Calculated properties

| compound | symmetry | functional | result |
|---|---|---|---|
| A15 Ti3Ir | Pm-3n | CHGNet 0.3.0 (machine-learned potential) | cell volume 127.1 Å³; number of formula units Z 2 |
| Co2HfV2 | I4/mmm | GGA-PBEsol | cell volume 141.2 Å³; number of formula units Z 2; volume per atom 14.12 Å³ |
| Fr2Np2S5 | Cmce | r2SCAN+rVV10 | cell volume (36 atoms) 1012 Å³ |
| KLaTc2O6 | P63/mmc | r²SCAN | cell volume (20 atoms) 251.4 Å³ |